Computed values

Task: estimate the r2SCAN+rVV10 result for TcCsBr6 (space group C2/m).
Answer: average Bader volume per Cs atom 37.6 Å³, average Bader volume per Tc atom 13.5 Å³ and average Bader volume per Br atom 34.5 Å³

Q: What does HSE06+SOC give for Ba2Si (space group Pnma)?
A: The intrinsic carrier concentration at 300 K is 1.4e+16 per cm³, the intrinsic carrier concentration at 600 K is 1.1e+18 per cm³ and the intrinsic carrier concentration at 900 K is 7.2e+18 per cm³.

Task: estimate the r²SCAN result for Zr2ScYP4 (space group P2/m).
Answer: imaginary dielectric function ε2 (interband only) at 3 eV 10 and imaginary dielectric function ε2 (interband only) at 5 eV 9.9

Task: estimate the r2SCAN+rVV10 shifted to the HSE06 gap result for BeTl2SiTe4 (space group I-42m).
Answer: static refractive index n(0) 3.32, high-frequency dielectric constant 11.1, n at 589 nm 4.03, zero-frequency electronic birefringence Δn(0) 0.128, birefringence value (Δn) at λ = 589 nm 0.390 and absorption threshold for vertical transitions at α = 1 μm⁻¹ 1.24 eV

Task: estimate the r²SCAN result for Sc6Rh7Ga16 (space group Fm-3m).
Answer: shear modulus 44.8 GPa, Young's modulus of elasticity 121 GPa, ν 0.35, crystal density 7.48 g cm⁻³, bulk modulus B 130 GPa and universal anisotropy 1.2

Task: estimate the r²SCAN result for Sc2AgAl3 (space group P-6m2).
Answer: imaginary dielectric function ε2 (interband only) at 3 eV 13 and imaginary dielectric function ε2 (interband only) at 5 eV 9.4

Task: estimate the r²SCAN result for Ti3Rh2Cu (space group Cmmm) (remark: metallic, and in good metals electrons carry most of the heat).
Answer: bulk modulus divided by modulus of rigidity 3.99, longitudinal wave speed cL 5.61 km s⁻¹, sound velocity vT (shear mode) 2.43 km s⁻¹, Debye velocity 2.75 km s⁻¹, θ_Debye 335 K and lower limit of lattice thermal conductivity 0.98 W/m-K

Task: estimate the r²SCAN result for Sr2Pd4AuAs3 (space group P-4m2).
Answer: Sr 4d contribution to N(EF) in states per eV per Sr atom 0.31, Pd 4d contribution to N(EF) in states per eV per Pd atom 0.37, Au 5d contribution to N(EF) in states per eV per Au atom 0.10, As 4s contribution to N(EF) in states per eV per As atom 0.042 and As 4p contribution to N(EF) in states per eV per As atom 0.54